According to DFT-r2SCAN, LiMg4CoF12 (P21/m) has a unit cell volume (36 atoms) of 379.1 Å³ and a volume per atom of 10.53 Å³.

According to MACE-MPA-0 (machine-learned potential), MnPd3O6 (Cmmm) has a unit cell volume of 232.6 Å³ and a number of atoms in the cell of 20.

At the DFT-r2SCAN level, BeZn3Se4 (P3m1) shows a unit cell volume (Z = 1) of 171.1 Å³.

According to PBE0, MgBePb2As4 (I-4) has a unit cell volume of 412.9 Å³, a number of atoms in the cell of 16 and a volume per atom of 25.81 Å³.

At the SevenNet-0 (machine-learned potential) level, Li2Nb2SeS5 (Cm) shows a unit cell volume of 362.2 Å³ and a number of atoms in the cell of 20.

At the AM05 level, indium monoselenide (#58) (remark: doubtful: it relaxed to a cell whose proportions differ from the given one's by over 8%) shows a unit cell volume of 212.2 Å³ and a number of formula units Z of 4.

At the DFT-r2SCAN level, strontium magnesium niobate (#164) shows a unit cell volume (Z = 1) of 192.8 Å³.

According to DFT-PBE, CuGaO2 (R3m) has a unit cell volume (hexagonal axes, 12 atoms) of 150.6 Å³.